formula	symmetry	system	method	remark	formation energy with Fermi level in mid gap [eV]
ZnInGaO4	R3m	Bi on Ga's site, in the growth that favours it most	r²SCAN with HSE06 band edges	further charges may be stable	1.61